Calculations on TiBeAs in I4/mmm with r²SCAN yield a cell volume V (12 atoms) of 162.1 Å³ and a volume per atom of 13.51 Å³.

Calculations on trigonal Ti2NbCN2 in P3m1 with PBE yield a cell volume V (Z = 1) of 61.09 Å³ and a volume per atom of 10.18 Å³.

Calculations on MgAg2SnS4 in P-42m with r²SCAN+D3(BJ) yield a cell volume V (8 atoms) of 187.1 Å³.

With PBE+D3(BJ), we obtain for monoclinic TaWSe4 in C2/m a cell volume V of 492.6 Å³ and a number of formula units Z of 4.

Calculations on Au3Ni4In2 in C2/m with HSE06 yield a cell volume V (18 atoms) of 267.1 Å³.

Calculations on tetragonal TaSbO5 in I4mm with PET-MAD-S 1.6+D3(BJ) (machine-learned potential) yield a cell volume V (14 atoms) of 254.9 Å³ and a volume per atom of 18.20 Å³.

Calculations on cubic TiFeIr2 in Fm-3m with r²SCAN yield a cell volume V (Z = 4) of 225.9 Å³.

Calculations on trigonal GaAlNP in P3m1 with LDA yield a cell volume V (4 atoms) of 59.10 Å³ and a volume per atom of 14.78 Å³.

Calculations on tetragonal SrHfIr2Al in I-4m2 with PET-MAD-S 1.6 (machine-learned potential) yield a cell volume V of 209.4 Å³ and a number of formula units Z of 2.

Calculations on tetragonal ZrNF in P4/nmm with r²SCAN+rVV10 yield a cell volume V of 78.48 Å³ and a number of atoms in the cell of 6.

With r²SCAN+rVV10, we obtain for monoclinic Ag2TeO2 in P21 a cell volume V of 1271 Å³ and a number of atoms in the cell of 80.

With HSE06, we obtain for monoclinic Tl2GeO3 in C2/c a cell volume V of 1484 Å³ and a number of atoms in the cell of 72.

Calculations on monoclinic Au9HgSn2 in C2 with PBE yield a cell volume V of 464.3 Å³ and a number of formula units Z of 2.

With PBEsol, we obtain for rhombohedral Hf2CN in R-3m a cell volume V (hexagonal axes) of 142.1 Å³, a number of atoms in the cell of 12 and a volume per atom of 11.84 Å³.

Calculations on rhombohedral TlMn3I8 in R-3m with r²SCAN+U+rVV10 yield a cell volume V (hexagonal axes) of 1296 Å³ and a number of formula units Z of 3.

With PBEsol, we obtain for tetragonal TaTe4 in P4/mcc a cell volume V (10 atoms) of 293.9 Å³ and a volume per atom of 29.39 Å³.